Computed values

ScRhB₄ (Cmmm) / PBE / cell volume 228.2 Å³ / number of atoms in the cell 24
MoVTe₄ (P6̄m2) / optB86b-vdW / volume of the conventional unit cell (6 atoms) 150.9 Å³ / volume per atom 25.16 Å³
Hf₉Re₄Co (P6₃/mmc) / PBE / cell volume V 537.6 Å³ / number of formula units Z 2
lithium arsenide (P6₃/mmc) / PBEsol / unit cell volume 127.9 Å³ / number of formula units Z 2